Simulation summary

When ScS(100) (Fm-3m)/Co(100) (Fm-3m) is calculated with r2SCAN+rVV10, the work of separation is 2.01 J/m², the shortest distance across is 2.20 Å and the contact potential is -1.75 eV.
We ran r2SCAN+rVV10 on Ba3SnO(110) (Pm-3m)/TiN(100) (Fm-3m) and found that its work of separation is 0.580 J/m², its shortest distance across is 2.82 Å and its contact potential is -0.981 eV.
When MnS(100) (Fm-3m)/AgInSe2(110) (I-42d) is calculated with r2SCAN+rVV10, the work of separation is 0.358 J/m², the shortest distance across is 2.64 Å and the interface dipole is -0.583 eV.
We ran r2SCAN+rVV10 on P6/mmm LaCu2(10-10) on Pbcn W2C(010) and found that its work of separation is 4.34 J/m², its shortest distance across is 1.94 Å and its contact potential is -0.52 eV.
We ran r2SCAN+rVV10 on the CdPSe3 homobilayer (remark: this method failed a lab check: work of separation) and found that its work of separation is 0.250 J/m².
We ran r2SCAN+rVV10 on Mo(110) deposited on Al-terminated Ti3AlC2(0001) (312 MAX structure) and found that its work of separation is 4.16 J/m², its work of adhesion (at most twice the metal's surface energy) is 4.16 J/m², its contact angle is 76 degrees and its spacing is 2.19 Å.
We ran r2SCAN+rVV10 on YGa2(10-11) (P6/mmm)/Ti2InN(0001) (P6_3/mmc) and found that its work of separation is 3.37 J/m², its shortest distance across is 2.59 Å and its contact potential is -0.72 eV.
We ran r2SCAN+rVV10 on Cu(111) on Ti-ended Ti5Si3(0001) (Mn5Si3 structure) and found that its work of separation is 2.94 J/m², its work of adhesion (at most twice the metal's surface energy) is 2.94 J/m², its contact angle is 54 degrees and its spacing is 1.58 Å.